When the Mg-Hf-Ti-Ag compound Mg3HfTi2Ag6 [Cmmm] is calculated with PBEsol+DMFT, the Sommerfeld coefficient γ is 40.55 mJ/(mol K²).

When titanium tantalum thallium carbide (Ti3TaTl2C2) [P3m1] (at 6 GPa) is calculated with PBEsol+DMFT, the Sommerfeld coefficient γ is 7.008 mJ/(mol K²).

We ran PBEsol+DMFT on hafnium tantalum niobium nitride (Hf2Ta3NbN6) [P-6m2] and found that its Sommerfeld coefficient γ is 7.15 mJ/(mol K²).

We ran PBEsol+DMFT on ZrMoVN3 [Imm2] and found that its Sommerfeld coefficient γ is 10.818 mJ/(mol K²).

We ran PBEsol+DMFT on Ti2CoAl8 [P4/mmm] and found that its Sommerfeld coefficient γ is 12.06 mJ/(mol K²).

We ran PBEsol+DMFT on the (001) facet of titanium vanadium carbide (Ti2V2C3) [C2/m] (9.9 Å slab) and found that its Sommerfeld coefficient γ is 19.663 mJ/(mol K²).

We ran PBEsol+DMFT on Ni5TlP [P4/mmm] and found that its Sommerfeld coefficient γ is 4.970 mJ/(mol K²).

We ran PBEsol+DMFT on Ru2PtAl3 [Cmmm] and found that its Sommerfeld coefficient γ is 3.192 mJ/(mol K²).

When MgHf2Ni9 [P4/mmm] (+2.4% biaxial strain in the (001) plane) is calculated with PBEsol+DMFT, the Sommerfeld coefficient γ is 44.05 mJ/(mol K²).

When TiC [P-6m2] is calculated with PBEsol+DMFT, the Sommerfeld coefficient γ is 0.690 mJ/(mol K²). In the lab, TiC (B1 (NaCl type), Fm-3m) shows a Sommerfeld coefficient of 0.51 mJ/(mol K²).

We ran PBEsol+DMFT on GeRu2O6 [P-31m] and found that its Sommerfeld coefficient γ is 45.009 mJ/(mol K²).

We ran PBEsol+DMFT on WNi2 [Cmcm] and found that its Sommerfeld coefficient γ is 3.354 mJ/(mol K²).